Within r2SCAN with HSE06 band edges, the point defect O_i in Ge1 Mg6 O8 in Fm-3m is found to have a (+2/+1) thermodynamic transition level above the valence band edge of 1.11 eV, a (+2/+1) thermodynamic transition level below the conduction band edge of 5.08 eV, a (+1/0) thermodynamic transition level above the valence band edge of 1.53 eV, a (+1/0) thermodynamic transition level below the conduction band edge of 4.65 eV, a (0/-1) thermodynamic transition level above the valence band edge of 4.51 eV and a (0/-1) thermodynamic transition level below the conduction band edge of 1.68 eV. The point defect v_Al in ordered Ga0.5Al0.5Te in P-6m2 was studied in r2SCAN+rVV10 with HSE06 band edges, where its (0/-1) thermodynamic transition level above the valence band edge equals 0.05 eV and its (0/-1) thermodynamic transition level below the conduction band edge equals 1.14 eV. Within r2SCAN+rVV10 with HSE06 band edges, the point defect O_As in orthorhombic SiAs2 in Pbam (at (x, y, z) = (0.17, 0.29, 0), Wyckoff 4g) is found to have a (+1/0) thermodynamic transition level above the valence band edge of 0.35 eV, a (+1/0) thermodynamic transition level below the conduction band edge of 1.15 eV, a (0/-1) thermodynamic transition level above the valence band edge of 0.96 eV and a (0/-1) thermodynamic transition level below the conduction band edge of 0.54 eV. Within r2SCAN with HSE06 band edges, C on N's site in wurtzite AlN in P63mc is found to have a (+3/+1) thermodynamic transition level above the valence band edge of 0.05 eV, a (+3/+1) thermodynamic transition level below the conduction band edge of 5.55 eV, a (+1/0) thermodynamic transition level above the valence band edge of 0.89 eV, a (+1/0) thermodynamic transition level below the conduction band edge of 4.71 eV, a (0/-1) thermodynamic transition level above the valence band edge of 1.90 eV and a (0/-1) thermodynamic transition level below the conduction band edge of 3.70 eV.